Computed values

## PbInBr2F in Pmmn
r2SCAN+rVV10 results
electron effective mass parallel to the layers: 0.44 m₀
n-type DOS effective mass: 0.60 m₀
effective DOS Nc (T = 300 K): 1.2e+19 cm^-3
splitting between the lowest and second-lowest conduction bands: 0.00 eV
valence-band hole effective mass: 0.74 m₀
in-plane hole effective mass m*h,∥: 0.54 m₀